First-principles data

AlBN2 (space group P-6m2) by DFT-LDA → unit-cell volume (4 atoms) 43.02 Å³, volume per atom 10.75 Å³
full-Heusler ScAu2Al by r2SCAN+rVV10 → unit-cell volume (16 atoms) 277.8 Å³
InB3P4 (space group P-43m) by CHGNet 0.3.0+D3(BJ) (machine-learned potential) → unit-cell volume 111.7 Å³, number of atoms in the cell 8, volume per atom 13.96 Å³
BaCuSn3 (space group I4mm) by r2SCAN meta-GGA → unit-cell volume 269.3 Å³, number of formula units Z 2
NbSSe (space group P-3m1) by PBE+D3(BJ) → unit-cell volume (Z = 2) 119.7 Å³
Sr4Pt2Cd6Al5Ga3 (space group Fmm2) by DFT (PBEsol) → unit-cell volume 1782 Å³, number of atoms in the cell 80, volume per atom 22.27 Å³
SrAl2O(BO3)2 (space group R32) by r2SCAN meta-GGA → unit-cell volume (hexagonal axes) 501.8 Å³, number of atoms in the cell 36
Ba3HfO5 (space group P4/mmm) by r2SCAN meta-GGA → unit-cell volume 161.5 Å³, number of atoms in the cell 9
CoAsS (space group Pbca) by r2SCAN meta-GGA → unit-cell volume 348.2 Å³, number of formula units Z 8
TlInS2-III (space group P63/mmc) by r2SCAN meta-GGA → unit-cell volume (8 atoms) 193.3 Å³
Ba2(CO3)(TeO3) (space group Pm) by r2SCAN meta-GGA → unit-cell volume (10 atoms) 170.3 Å³, volume per atom 17.03 Å³
Pb2ZrSnO6 (space group Pm) by DFT (PBEsol) → unit-cell volume 141.5 Å³, number of formula units Z 1
ScAlBi2 (space group R3m) by DFT (PBE) → unit-cell volume (hexagonal axes, 12 atoms) 429.4 Å³
BaCu6As2 (space group P4/mmm) by SevenNet-0 (machine-learned potential) → unit-cell volume 156.0 Å³, number of atoms in the cell 9
Ta2S5 (space group Cmmm) by r2SCAN meta-GGA → unit-cell volume 350.0 Å³, number of atoms in the cell 14
TaNbC2 (space group Pmma) by PET-OMat-S (machine-learned potential) → unit-cell volume (8 atoms) 106.5 Å³